1. melt-quenched amorphous Si0.67Sr0.16Ta0.1Ti0.07O1.305N0.39: DFT-HSE06 (remark: a learned potential made the glass) theoretical bandgap energy with band tails included 3.947 eV